DFT results

Crystal & Space group & System & Theory & Remark & Result \\
\hline
Ir$_3$CeSi$_2$ & P6/mmm & - & r2SCAN & - & mean Bader charge (Ce) 1.70 e; mean Bader charge (Ir) -1.25 e; mean Bader charge (Si) 1.03 e \\
UBi$_2$Na$_3$Te$_6$ & C2/m & - & HSE06 & - & calculated least direct gap 1.66 eV \\
Zn$_2$PtTi & Fm$\bar{3}$m & - & r2SCAN & - & largest atomic moment 0.57 μB; magnetisation 0.00 T; size of the spin polarisation at Fermi level 0.00 %; lead of parallel spins over the best other order -10 meV per magnetic atom \\
MnFeZn4 & P4/mmm & +1.6% uniaxial strain along [100] & vdW-DF & - & magnetic moment 0.89 μB/atom \\
ZnCa$_2$SrSe$_4$ & Cmcm & - & HSE06 & - & calculated least direct gap 2.89 eV; calculated band gap with spin-orbit coupling 2.65 eV \\
InAl3N4 & P3m1 & - & r2SCAN & - & calculated band gap 1.83 eV \\
ordered SnSe$_{0.5}$S$_{1.5}$ & Pm & - & HSE06 + SOC & - & undoped Seebeck coefficient with scattering by density of states (900 K) -585 μV/K \\
Fe$_3$V & Pm$\bar{3}$n & - & PBEsol+SOC & doubtful & density of states within about 0.2 eV of the Fermi level 0.745 states/eV per atom; largest spin moment on one atom 2.159 μB; largest orbital moment on one atom, in size 0.054 μB \\
FeGe$_3$Se$_2$Te$_2$ & Cm & - & PBEsol & not the ground state & formation energy -0.03 eV/atom \\
InBiS$_2$ & C2/c & - & r²SCAN+rVV10 & - & field gradient Vzz (Bi) 80.8 ×10²¹ V/m²; field gradient's asymmetry (Bi) 0.07; quadrupole coupling size (Bi) 824 MHz; highest NQR line (Bi) 137 MHz; field gradient Vzz (In) -7.43 ×10²¹ V/m²; field gradient's asymmetry (In) 0.34 \\
Sc2RuGaC & P4/mmm & 99Ru Mössbauer spectrum & r2SCAN & - & isomer shift against Ru metal (Ru) -0.12 mm/s; quadrupole coupling (Ru) -1.65 mm/s; field gradient Vzz (Ru) -21.3 ×10²¹ V/m²; field gradient's asymmetry (Ru) 0.00 \\
ordered ZrIn$_{0.8}$Al$_{0.2}$ & P4/mmm & - & r2SCAN & - & volume 21.4 Å³/atom \\
ZrBaN$_2$ & P4/nmm & electron carriers & HSE06 + SOC & - & Seebeck coefficient at 600 K (doping 1e+18 per cm³) -518 μV/K; Seebeck coefficient at 600 K (doping 1e+19 per cm³) -320 μV/K; Seebeck coefficient at 600 K (doping 1e+20 per cm³) -126 μV/K \\
InGaAl4P2Sb4 & Cm & - & PBEsol & - & volume 26.7 Å³/atom \\
C$_{14}$H$_{12}$Ag$_2$N$_2$O$_4$ & C2/c & - & r²SCAN+rVV10 & - & exfoliation energy 14.1 meV/Å²; exfoliation energy 13 meV/atom; layer ionisation energy 4.58 eV; layer electron affinity 2.44 eV; layer thickness between outermost nuclei 14.39 Å \\
Pt$_2$Ba$_5$O$_9$ & P321 & - & r2SCAN & - & bulk modulus 85 GPa \\
MgGeTe$_2$ & R$\bar{3}$m & - & r²SCAN+rVV10 & - & energy above hull 80 meV/atom; cohesive energy 3.19 eV/atom; density 5.52 g/cm³; formation energy with spin-orbit coupling -0.461 eV/atom \\
SnIn$_6$Mg$_3$Te$_6$I$_8$ & P3m1 & - & r²SCAN+rVV10 & - & volume 35.9 Å³/atom \\
Rb2ZnGeTe4 & I-42m & - & r²SCAN+rVV10 & - & bulk modulus 22 GPa \\
Ag9BS6 & P1 & - & r²SCAN + SOC & The undoped crystal's own electrons and holes change the coefficient by 10 μV/K or more up to 10¹⁸ per cm³ at 600 K and up to 10¹⁹ at 900 K, and the second set's often at heavier doping and lower temperature too. Those values, of which some even have their sign reversed, hang on the gap, and on giving electrons and holes the same relaxation time. r2SCAN usually makes a gap too narrow. HSE06 gives these bands a gap of 1.17 eV & undoped conductivity over relaxation time (best conducting, 600 K) 0.019 ×10¹⁸ per Ω m s; undoped conductivity over relaxation time (best conducting, 900 K) 0.26 ×10¹⁸ per Ω m s; undoped conductivity over relaxation time (second, 600 K) 0.016 ×10¹⁸ per Ω m s; undoped conductivity over relaxation time (second, 900 K) 0.22 ×10¹⁸ per Ω m s; undoped conductivity over relaxation time (third, 600 K) 0.014 ×10¹⁸ per Ω m s; undoped conductivity over relaxation time (third, 900 K) 0.20 ×10¹⁸ per Ω m s \\
Bi$_5$La$_3$O$_{12}$ & I$\bar{4}$3m & - & r2SCAN & - & electron effective mass 3.20 m_e \\
W (110) on CaZrO$_3$ (001) & - & - & r²SCAN+rVV10 & - & spacing 1.87 Å \\
GaLi$_5$S$_4$ & P2$_1$/m & electron carriers & HSE06 + SOC & - & Seebeck coefficient at 600 K (doping 1e+18 per cm³) -520 μV/K; Seebeck coefficient at 600 K (doping 1e+19 per cm³) -325 μV/K; Seebeck coefficient at 600 K (doping 1e+20 per cm³) -153 μV/K; Seebeck coefficient at 600 K (doping 1e+21 per cm³) -67 μV/K \\
C$_{11}$H$_{12}$OS$_2$ & P$\bar{1}$ & - & r²SCAN+rVV10 & - & electron density of states mass 6.6 m_e; effective density of conduction states at 300 K 4.2e+20 per cm³; distance to the next conduction band 0.01 eV; hole mass 8.5 m_e; hole density of states mass 6.3 m_e; effective density of valence states at 300 K 3.9e+20 per cm³ \\
Pt$_4$Zr$_3$(10$\bar{1}$1) surface & R$\bar{3}$ & top layer Pt, then Zr, Zr, Pt and Pt & r2SCAN & - & work function 3.75 eV \\
C6H14CuN4O12 & P-1 & - & r²SCAN+rVV10 & - & bulk over shear modulus 2.14; longitudinal sound speed 4.41 km/s; transverse sound speed 2.37 km/s; mean sound speed 2.64 km/s; Debye temperature 385 K; minimum lattice thermal conductivity 1.2 W/(m K) \\
VFe2Co & F-43m & - & r2SCAN & - & reflectance (450 nm) 57 %; reflectance (550 nm) 59 %; reflectance (633 nm) 56 %; reflectance (650 nm) 55 % \\
Sn$_2$PtSr$_3$ & Pnma & 119Sn Mössbauer spectroscopy & r2SCAN & - & mean isomer shift against CaSnO3 or SnO2 1.95 mm/s \\
CrMnPd4Ga2 & P4/mmm & - & r2SCAN & - & resistivity times mean free path along worst axis 17.4 ×10⁻¹⁶ Ω m²; spin polarisation of current 54 % \\
UK$_3$S$_4$ & P2/c & - & r²SCAN+rVV10 & - & formation energy -1.64 eV/atom \\
BiLu$_3$O$_3$ & C2/m & - & HSE06 + SOC & - & undoped conductivity over relaxation time (300 K) 0.0010 ×10¹⁸ per Ω m s; undoped conductivity over relaxation time (600 K) 0.26 ×10¹⁸ per Ω m s; undoped conductivity over relaxation time (900 K) 1.9 ×10¹⁸ per Ω m s \\
ZnLaFrSe$_3$ & Cmcm & - & r²SCAN+rVV10 shifted to the HSE06 gap & - & onset of direct absorption at 1 per μm 3.14 eV; calculated onset above band gap 0.16 eV; onset of direct absorption at 10 per μm 3.70 eV; direct absorption at 589 nm 0.00 per μm; efficiency of an ideal solar cell 0.5 μm thick by direct absorption 3.3 % \\